Calculated properties

Calculations on ordered AgGaTe1.5Se0.5 (space group C2) with r2SCAN and r2SCAN+rVV10 (remark: signs depend on the cell's orientation) yield a Pockels coefficient (r32) of -5.29 pm/V, a Pockels coefficient (r43) of -5.19 pm/V, a Pockels coefficient (r12) of 4.66 pm/V, a Pockels coefficient (r63) of -4.51 pm/V, a Pockels coefficient (r61) of 4.26 pm/V and a Pockels coefficient (r52) of -4.24 pm/V.

Calculations on HoAu3Al7 (space group R-3c) with r2SCAN meta-GGA yield a states at Fermi level with spin-orbit coupling of 0.18 per eV per atom.

Calculations on SrF2(111) on top of PrOI(001) with r2SCAN+rVV10 yield a work of separation of 0.190 J/m², a shortest distance across of 3.26 Å and an interface dipole of 0.125 eV.

With r2SCAN+rVV10, we obtain for Cu2NOF5 (space group Cc) an energy of formation of -1.4 eV/atom.